Calculated properties

crystal	space group	functional	result
rhombohedral CuGePSe	R3m	SevenNet-l3i5 (machine-learned potential)	conventional cell volume (hexagonal axes) 251.4 Å³; number of formula units Z 3
monoclinic MoNb2HfC4	P2/m	DFT-r2SCAN	cell volume (Z = 1) 90.19 Å³; volume per atom 11.27 Å³